Simulation summary

Formula; Symmetry; Theory; Result
orthorhombic SnIn3Au4; Pmm2; DFT-r2SCAN; "E_above_hull 20 meV per atom; cohesive energy per atom 3.25 eV atom⁻¹; electronic density of states at the Fermi level N(E_F) 0.30 per eV per atom; bare linear specific-heat coefficient γ_b 5.68 mJ/(mol K²); volumetric mass density 12.23 g cm⁻³; formation enthalpy with spin-orbit coupling -0.231 eV atom⁻¹"
orthorhombic WHoB4; Pbam; DFT-r2SCAN; "vibrational entropy S_vib at T = 50 K 4.8 J/(mol K); vibrational entropy S_vib at T = 100 K 21.0 J/(mol K); vibrational entropy S_vib at T = 200 K 57.0 J/(mol K); vibrational entropy S_vib at T = 298 K 90.6 J/(mol K); vibrational entropy S_vib at T = 600 K 172.2 J/(mol K); vibrational entropy S_vib at T = 1000 K 243.0 J/(mol K)"
hexagonal Al3Rh; P63/mmc; PBEsol+DMFT; electronic heat capacity coefficient 1.692 mJ/(mol K²)
GaB2NP2; P3m1; DFT-PBEsol; 298.15 K entropy 75.42 J/(mol K)
cubic Sn2Y6ON; Fm-3m; DFT-r2SCAN; "E_above_hull 113 meV per atom; cohesive energy per atom 5.28 eV atom⁻¹; electronic density of states at the Fermi level N(E_F) 0.65 per eV per atom; bare linear specific-heat coefficient γ_b 15.3 mJ/(mol K²); volumetric mass density 6.11 g cm⁻³; formation enthalpy with spin-orbit coupling -1.396 eV atom⁻¹"
WRh2; Pnma; r2SCAN, harmonic, at constant volume; C_v (r2SCAN, harmonic, T = 298 K) 70.2 J/(mol K)
V2CoPd; P4/mmm; DFT-r2SCAN; "E_above_hull 67 meV per atom; cohesive energy per atom 4.69 eV atom⁻¹; electronic density of states at the Fermi level N(E_F) 0.83 per eV per atom; bare linear specific-heat coefficient γ_b 7.88 mJ/(mol K²); volumetric mass density 8.57 g cm⁻³"
cubic Ta3ScN6; Ia-3; PET-MAD, harmonic, on a structure that the potential relaxed and DFT didn't; "first phononic band gap edge ratio from a machine-learned interatomic potential (upper/lower, 1 when there is no gap) 1.19; ZPE (MLIP) 72.6 meV per atom; S_vib (298 K, MLIP) 181 J/(mol K)"
MoWN2; P-6m2; PBEsol+DMFT; electronic heat capacity coefficient 7.376 mJ/(mol K²)
Rb2AgNbSe4; Fddd; r2SCAN+rVV10; "C_V at 50 K 103.2 J/(mol K); C_V at 100 K 152.0 J/(mol K); C_V at 200 K 183.2 J/(mol K); C_V at 298 K 191.2 J/(mol K); C_V at 600 K 197.6 J/(mol K); C_V at 1000 K 198.4 J/(mol K)"
orthorhombic CrAgRb2Se4; Fddd; r2SCAN+rVV10; "E_above_hull 96 meV per atom; cohesive energy per atom 3.22 eV atom⁻¹; electronic density of states at the Fermi level N(E_F) 0.43 per eV per atom; bare linear specific-heat coefficient γ_b 8.08 mJ/(mol K²); volumetric mass density 4.51 g cm⁻³"
orthorhombic Ga2NiNd; Cmmm; DFT-r2SCAN; "E_above_hull 0.0 meV per atom; electronic density of states at the Fermi level N(E_F) 0.56 per eV per atom; bare linear specific-heat coefficient γ_b 5.28 mJ/(mol K²); volumetric mass density 7.53 g cm⁻³"